DFT results

We ran PET-MAD-S 1.6 (machine-learned potential) on In4NAs2P (P3m1, no. 156) and found that its conventional cell volume (Z = 1) is 193.7 Å³.